First-principles data

When Ti2CAs(11-20) surface (R-3m, No. 166) (7.9 Å film) is calculated with HSE, the calculated band gap is 0.00 eV.
We ran BEEF-vdW on LaBiFe2O6 (R32) and found that its net magnetic moment is 0.76 μB/atom.
We ran r²SCAN on Fe3Ge (Pm-3n) and found that its bulk modulus is 163 GPa.
We ran r²SCAN on ordered Sc5As1.5P1.5 (P-62m, No. 189) (remark: metallic, and in good metals electrons carry most of the heat) and found that its bulk over shear modulus is 1.49, its longitudinal sound speed is 6.66 km/s, its transverse sound speed is 3.97 km/s, its mean sound speed is 4.39 km/s, its Debye temperature is 493 K and its minimum lattice thermal conductivity is 1.2 W/(m K).
When P63mc InN(11-20) covered by P4/mmm TiAlN2(001) [rock salt (100)] is calculated with r2SCAN+rVV10, the shortest distance across is 1.88 Å and the interface dipole is -2.66 eV.
We ran r2SCAN with spin–orbit coupling on In2SiTe (I-42d, No. 122) (remark: The undoped crystal's own electrons and holes change the coefficient by 10 μV/K or more up to 10¹⁸ per cm³ at 900 K, and the second set's often at heavier doping and lower temperature too. Those values hang on the gap, and on giving electrons and holes the same relaxation time. r2SCAN usually makes a gap too narrow. HSE06 gives these bands a gap of 0.98 eV) and found that its undoped Seebeck coefficient (a, 600 K) is -445 μV/K, its undoped Seebeck coefficient (a, 900 K) is -316 μV/K, its undoped Seebeck coefficient (c, 600 K) is -458 μV/K and its undoped Seebeck coefficient (c, 900 K) is -319 μV/K.
We ran r²SCAN on Co2ZrY2 (P4/mbm, No. 127) and found that its mean Bader charge (Y) is 1.40 e, its mean Bader charge (Zr) is 0.45 e and its mean Bader charge (Co) is -1.62 e.
When the (11-1) surface plane of sodium hydroxide (NaOH) (P21/m, No. 11) (outermost layer O, subsurface NaH) is calculated with r2SCAN+rVV10, the empty surface states below conduction bottom is 1.07 eV and the tensile surface stress averaged over directions is 0.8 N/m.
When ReAcLi2N4 (Pmn21, No. 31) is calculated with r²SCAN, the formation energy is -0.96 eV/atom.
We ran TASK on Bi2AcLi2Ag (P-3m1, No. 164) (remark: doubtful) and found that its mean electron effective mass is 0.31 m_e.
When Sc3As2 (R-3m, No. 166) is calculated with r²SCAN, the lowest optical phonon at the zone centre (negative if imaginary) is -43.63 cm⁻¹.
We ran r²SCAN on gadolinium fluoride sulfate (Gd(SO4)F) (Pnma, No. 62) and found that its mean phonon frequency (Gd) is 139 cm-1, its mean phonon frequency (S) is 700 cm-1, its mean phonon frequency (O) is 511 cm-1 and its mean phonon frequency (F) is 252 cm-1.